DFT results

We ran r2SCAN on tetragonal Ni5Ga4Al (P4/mmm, No. 123) and found that its cell volume V is 118.8 Å³, its number of formula units Z is 1 and its volume per atom is 11.88 Å³.

When LaRh2Si2 (I4/mmm) is calculated with r2SCAN, the cell volume V (10 atoms) is 176.2 Å³.

When tetragonal IrPd2Zn5 (I4/mmm, No. 139) is calculated with r2SCAN, the cell volume V is 221.0 Å³, the number of formula units Z is 2 and the volume per atom is 13.81 Å³.

When tetragonal EuB2 (I4/mmm, No. 139) is calculated with HSE06 (remark: not the ground state), the cell volume V (6 atoms) is 103.0 Å³ and the volume per atom is 17.16 Å³.

We ran SevenNet-l3i5 (machine-learned potential) on rhombohedral WCu (R-3m, No. 166) and found that its cell volume V (hexagonal axes, Z = 3) is 87.06 Å³.

We ran PET-MAD-S 1.6 (machine-learned potential) on tetragonal W2B (I4/mcm, No. 140) and found that its cell volume V is 147.5 Å³ and its number of atoms in the cell is 12.

We ran r2SCAN on trirutile-type Li2GeF6 and found that its cell volume V (18 atoms) is 182.0 Å³.

When orthorhombic ZrRhGa (Pnma, No. 62) is calculated with PBEsol, the cell volume V is 199.8 Å³ and the number of formula units Z is 4.

When cubic RbBi2 (Fd-3m, No. 227) is calculated with r²SCAN0, the cell volume V is 885.6 Å³, the number of atoms in the cell is 24 and the volume per atom is 36.90 Å³.

We ran r2SCAN on tetragonal Y2CoAl (P4/mmm, No. 123) and found that its cell volume V is 87.12 Å³ and its number of formula units Z is 1.

We ran r²SCAN+rVV10 on monoclinic RaAgBr3 (C2/m, No. 12) and found that its cell volume V (Z = 4) is 686.4 Å³.

We ran PET-MAD-S 1.6 (machine-learned potential) on Zr3MoCN3 (Amm2) and found that its cell volume V is 189.2 Å³ and its number of atoms in the cell is 16.

When rhombohedral Sr4HgPb2 (R-3m, No. 166) is calculated with PET-MAD-S 1.6 (machine-learned potential), the cell volume V (hexagonal axes, 21 atoms) is 792.6 Å³.

When tetragonal CuAgHgSnS4 (I-4, No. 82) is calculated with LDA, the cell volume V is 347.2 Å³, the number of atoms in the cell is 16 and the volume per atom is 21.70 Å³.

When rhombohedral LaAlO3 is calculated with HSE06, the cell volume V (hexagonal axes) is 325.2 Å³ and the number of formula units Z is 6.

We ran GFN1-xTB (tight binding) on Mo3ReS8 (P-6m2) (remark: doubtful: it relaxed to a cell whose proportions differ from the given one's by over 8%) and found that its cell volume V (Z = 1) is 213.0 Å³.

When AuPSeS (P1) is calculated with HSE06+D3(BJ), the cell volume V is 171.4 Å³ and the number of formula units Z is 2.

We ran r²SCANh on orthorhombic RbMg8Se8Br (Imm2, No. 44) and found that its cell volume V (Z = 2) is 1019 Å³.

We ran PBE on cubic EuCoO3 (Pm-3m, No. 221) and found that its cell volume V (5 atoms) is 54.60 Å³ and its volume per atom is 10.92 Å³.

When cubic Sb (Fm-3m, No. 225) is calculated with PBE, the cell volume V is 109.4 Å³ and the number of atoms in the cell is 4.

When tetragonal Sc2GeSe (P4/mmm, No. 123) is calculated with optB88-vdW, the cell volume V is 82.89 Å³ and the number of formula units Z is 1.

When monoclinic Ni3Pd2Al (C2/m, No. 12) is calculated with PBEsol, the cell volume V (Z = 2) is 147.6 Å³.

When monoclinic KAuI3 (P21/c, No. 14) is calculated with PBE, the cell volume V is 845.8 Å³ and the number of atoms in the cell is 20.

We ran r2SCAN on tetragonal Mn4CoBi2 (I4/mcm, No. 140) and found that its cell volume V is 532.6 Å³, its number of atoms in the cell is 28 and its volume per atom is 19.02 Å³.

We ran r2SCAN on WZ InP and found that its cell volume V (Z = 2) is 102.9 Å³.

We ran HSE06 on monoclinic Cu2CdSiS2Se2 (C2, No. 5) and found that its cell volume V (Z = 2) is 336.1 Å³ and its volume per atom is 21.01 Å³.

We ran PBEsol on tetragonal Ag2AlGaS4 (I-4, No. 82) and found that its cell volume V is 332.7 Å³ and its number of atoms in the cell is 16.

When Sb3TeSe3 (I-43m) is calculated with r²SCAN+rVV10, the cell volume V (Z = 8) is 1635 Å³.

We ran r²SCAN+rVV10 on tetragonal Y4Mg3Zn (P4/mmm, No. 123) and found that its cell volume V (8 atoms) is 209.1 Å³ and its volume per atom is 26.14 Å³.

We ran PBEsol on Pd5Al3 (Cmmm) and found that its cell volume V (16 atoms) is 226.2 Å³.

When trigonal Zr3Mo2S10 (P312, No. 149) is calculated with r²SCAN+rVV10, the cell volume V is 645.9 Å³ and the number of atoms in the cell is 30.

When monoclinic Ag2MgSiSe3S (Cm, No. 8) is calculated with r2SCAN, the cell volume V (16 atoms) is 387.7 Å³ and the volume per atom is 24.23 Å³.